Crystal & Symmetry & Functional & Remark & Result \\
\hline
Hf$_{2}$ZrPdNiCuAl$_{3}$ & Pm, #6 & PBEsol & - & cell volume V 145.4 Å³; number of atoms in the cell 9 \\
barium lanthanum tantalum oxide (Ba$_{2}$LaTaO$_{6}$) & C2/m, #12 & SevenNet-0 (machine-learned potential) & - & volume of the conventional unit cell 331.8 Å³; number of formula units Z 2; volume per atom 16.59 Å³ \\
copper tin oxide (CuSnO$_{2}$) & P4/nmm, #129 & PBE+D3(BJ) & - & unit-cell volume 115.2 Å³; number of formula units Z 2; volume per atom 14.40 Å³ \\
P4S10 & R3 & r2SCAN+D4 & - & conventional cell volume (hexagonal axes) 1267 Å³; number of atoms in the cell 42 \\
cesium sodium tantalum selenide (CsNa$_{2}$TaSe$_{4}$) & I$\bar{4}$2m, #121 & LDA & - & unit cell volume (16 atoms) 487.6 Å³ \\
ZnAl$_{3}$ intermetallic & P4/mmm, #123 & r²SCAN & - & unit cell volume (Z = 1) 62.37 Å³; volume per atom 15.59 Å³ \\
GeSi$_{3}$ & P$\bar{6}$m2, #187 & GFN1-xTB (tight binding) & - & cell volume 180.5 Å³; number of formula units Z 2; volume per atom 22.57 Å³ \\
scandium silver selenide (ScAgSe$_{2}$) & P$\bar{3}$m1, #164 & PBEsol & - & cell volume V (4 atoms) 83.23 Å³ \\
W2Se3Te & Pmm2 & PBE+D3(BJ) & - & unit cell volume 252.3 Å³; number of formula units Z 2; volume per atom 21.03 Å³ \\
InGa$_{2}$As$_{2}$Sb & Imm2, #44 & r²SCAN & - & cell volume V 318.3 Å³; number of formula units Z 2; volume per atom 26.52 Å³ \\
W$_{3}$Mo$_{2}$ intermetallic & Fmmm, #69 & PBEsol & - & volume of the conventional unit cell (20 atoms) 311.5 Å³; volume per atom 15.57 Å³ \\
LaNiCu3Zn & P-6m2 & r²SCAN & - & volume of the unit cell 93.84 Å³; number of atoms in the cell 6; volume per atom 15.64 Å³ \\
yttrium nickel fluoride (YNiF$_{5}$) & C2/c, #15 & PBEsol & not the ground state & volume of the unit cell (28 atoms) 393.7 Å³ \\
Ge$_{3}$S$_{5}$Te & P31m, #157 & rVV10 & - & unit-cell volume (Z = 1) 198.3 Å³ \\
NaAsF6 & Fm-3m & PBEsol & - & cell volume (32 atoms) 532.0 Å³ \\
Rb2VCl4Br2 & I4/mmm & PBEsol & - & unit cell volume (18 atoms) 499.6 Å³; volume per atom 27.76 Å³ \\
yttrium nitride (Y$_{3}$N$_{2}$) & Pnma, #62 & r²SCAN & - & cell volume V 365.8 Å³; number of formula units Z 4 \\
CaCdNi$_{5}$Zn$_{5}$ intermetallic & P3m1, #156 & PBEsol & - & volume of the unit cell (Z = 1) 171.2 Å³ \\
Cd$_{4}$TeS$_{3}$ & Cm, #8 & PET-OMAD-S (machine-learned potential) & - & volume of the conventional unit cell (16 atoms) 430.4 Å³ \\
Li4Lu2O5 & Cmmm & r²SCAN & - & cell volume V 256.1 Å³; number of atoms in the cell 22 \\
ZnSiSe$_{3}$ & R$\bar{3}$, #148 & SCAN+rVV10 & - & conventional cell volume (hexagonal axes) 646.3 Å³; number of atoms in the cell 30 \\
Cd$_{2}$ZnS$_{2}$Te & P3m1, #156 & r2SCAN+D3(BJ) & - & cell volume V (Z = 1) 155.7 Å³; volume per atom 25.95 Å³ \\
HfTiS$_{2}$Se$_{2}$ & C2/m, #12 & optB88-vdW & - & unit cell volume 267.1 Å³; number of formula units Z 2 \\
strontium ruthenium lead oxide (Sr$_{2}$RuPbO$_{6}$) & I4/m, #87 & r²SCAN & - & unit-cell volume (20 atoms) 274.4 Å³ \\